Simulation summary

Mo9Si (space group P-1)
functional: DFT (r2SCAN)
total magnetic moment per formula unit: 0.00 μB

SnAl₂Te (space group I4̄2d, No. 122)
functional: HSE06+D3
total spin moment: 0.00 μB/formula unit

GaY₃ (space group Immm, No. 71)
functional: DFT (r2SCAN)
net magnetic moment: 0.00 μB per formula unit

MgNbFeIr (space group F-43m)
functional: DFT (r2SCAN)
net magnetic moment: 0.00 μB per formula unit